Simulation summary

Cs2CoBr4Cl2 in Immm
functional: r²SCAN+U+rVV10
reflectance trough wavelength: 700 nm
reflectance R(λ_dip): 3 %